Calculated properties

magnesium zinc silicide (Mg6ZnSi) [Pm-3, #200] was studied in PBEsol (remark: without LO-TO splitting), where its highest zone-center phonon frequency equals 398 cm⁻¹.

GaAl5Sb6 [C222] was studied in TASK, where its calculated band gap equals 1.77 eV.